formula; symmetry; functional; result
GeBi₂SeTe₃; Imm2; AM05; "unit cell volume 453.4 Å³; number of formula units Z 2"
ScHf₅As₆Se₁₂; P31m; r2SCAN meta-GGA; unit cell volume (24 atoms) 616.3 Å³
Pb₃SnS₄; Pmma; DFT (PBEsol); "cell volume V (Z = 2) 402.5 Å³; volume per atom 25.15 Å³"
Ti₁₀Mn₈FeCo; I4/mmm; DFT (PBEsol); "cell volume 505.5 Å³; number of formula units Z 2; volume per atom 12.64 Å³"
Fe(OH)₂Cl·H₂O; P1; r2SCAN+rVV10; "unit cell volume 87.21 Å³; number of formula units Z 1"
ZnAlON; Pca2₁; r2SCAN meta-GGA; "unit cell volume (Z = 4) 176.2 Å³; volume per atom 11.01 Å³"
ZnBeTe2; P3m1; r2SCAN+rVV10; volume of the unit cell (Z = 1) 101.0 Å³
MgZn₂S₃; R3m; PET-OMat-S+D3(BJ) (machine-learned potential); "cell volume V (hexagonal axes) 367.0 Å³; number of atoms in the cell 18"
Pd₄Ag₃Hg; C2/m; r2SCAN meta-GGA; "unit cell volume 261.4 Å³; number of formula units Z 2"
TaNbN₂; Pmm2; DFT (PBEsol); "conventional cell volume 42.59 Å³; number of formula units Z 1"
2H-gallium(III) antimonide; -; r2SCAN meta-GGA; "conventional cell volume 115.2 Å³; number of atoms in the cell 4"
Ca₂LaNi₃Pt₆; R-3m; r2SCAN meta-GGA; unit-cell volume (hexagonal axes, 36 atoms) 622.1 Å³
TaAuPtPd; I-4m2; SevenNet-0 (machine-learned potential); "volume of the unit cell 129.9 Å³; number of atoms in the cell 8; volume per atom 16.24 Å³"
spinel cobalt(II) chromite; -; MACE-MPA-0 (machine-learned potential); "volume of the unit cell (Z = 8) 600.7 Å³; volume per atom 10.73 Å³"
AgZnN; F-43m; r2SCAN meta-GGA; "volume of the conventional unit cell 160.6 Å³; number of atoms in the cell 12"
Ni₃P₂; Cmcm; r2SCAN meta-GGA; unit cell volume (20 atoms) 247.8 Å³